{"formula": "Ag2Al2TeSe3", "sg": "C2, No. 5", "case": "point defect V_Te, defect formation energy minimized over growth conditions", "xc": "r2SCAN+rVV10 with HSE06 band edges", "formation energy with Fermi level at valence band top (charge +2) [eV]": 1.14, "formation energy with Fermi level at valence band top (charge +1) [eV]": 2.46, "formation energy with Fermi level at valence band top (charge 0) [eV]": 2.29, "formation energy with Fermi level at valence band top (charge -1) [eV]": 3.82, "formation energy with Fermi level at valence band top (charge -2) [eV]": 5.88}
{"formula": "Cu2Al2SeS3", "sg": "C2", "xc": "r²SCAN", "elastic constant (C11) [GPa]": 134, "elastic constant (C12) [GPa]": 69.4, "elastic constant (C13) [GPa]": 51.7, "elastic constant (C22) [GPa]": 113, "elastic constant (C23) [GPa]": 66.8, "elastic constant (C33) [GPa]": 132}
{"formula": "CsAl(CN2)2", "sg": "Pnma, No. 62", "xc": "r2SCAN+rVV10", "density [g/cm³]": 2.91, "cohesive energy [eV/atom]": 5.52}
{"formula": "Zr6CoIn2", "sg": "P-62m, No. 189", "xc": "r²SCAN", "formation energy [eV/atom]": -0.30}
{"formula": "cubic ZnS(110)/orthorhombic BaZnOS(010)", "xc": "r2SCAN+rVV10 with HSE06 band edges", "valence offset (film less substrate) [eV]": 0.194, "conduction offset (film less substrate) [eV]": 0.220}
{"formula": "Cs3Nb2Br9", "sg": "P63/mmc, No. 194", "xc": "r2SCAN+rVV10", "electron mass (in the ab plane) [m_e]": 39, "electron mass (along c) [m_e]": 18}
{"formula": "ScPd", "sg": "Pm-3m", "case": "(110) surface, ending in ScPd over ScPd", "xc": "r²SCAN", "work function [eV]": 3.61}
{"formula": "CsInSiO4", "sg": "Imm2, No. 44", "xc": "r²SCAN", "electrons per atom (filled shells, Cs 5p)": 5.9, "band centre from the valence band top (filled shells, Cs 5p) [eV]": -6.40, "electrons per atom (filled shells, In 5s)": 0.5, "band centre from the valence band top (filled shells, In 5s) [eV]": -4.75, "electrons per atom (filled shells, In 5p)": 0.8, "band centre from the valence band top (filled shells, In 5p) [eV]": -3.01}